Computed values

[PBEsol] CdHgTe2 [Cm, monoclinic]: unit cell volume = 274.7 Å³, number of atoms in the cell = 8
[PBEsol] K2RbBiI6 [Fm-3m, cubic]: unit cell volume (40 atoms) = 2099 Å³